First-principles data

1. Ti3CSb in Cmcm, (130) surface: r2SCAN meta-GGA E_ad (intact H2, r2SCAN) -0.39 eV